DFT results

When rhombohedral NiCu4 (#166) is calculated with r²SCAN, the log moment slope with log volume is 2.96 and the hydrostatic bulk modulus is 175 GPa.